Calculated properties

Q: What does r2SCAN+D4 give for antimonselite (antimony selenide)?
A: The calculated energy band gap is 1.14 eV.
As measured, Sb2Se3 (Pnma) has a band gap of 1.2 eV (orthorhombic).

Q: What does r2SCAN meta-GGA give for Pt3Pb2Se2 in Cmcm?
A: The colour parameter L* is 75, the a* is 1, the b* (CIELAB color) is 1 and the C* value in CIELAB color space is 2.